Computed values

IrNiCu (I4mm) | PET-OMat-S (machine-learned potential) | unit cell volume: 75.18 Å³ | number of atoms in the cell: 6 | volume per atom: 12.53 Å³
V2PdN (R-3m) | r2SCAN+rVV10 | unit cell volume (hexagonal axes, Z = 3): 138.8 Å³
Sc2RuAl (Fm-3m) | r2SCAN | unit cell volume: 283.2 Å³ | number of atoms in the cell: 16 | volume per atom: 17.70 Å³
Sr$_2$HgGa (Fm-3m) | r2SCAN | unit cell volume: 484.8 Å³ | number of formula units Z: 4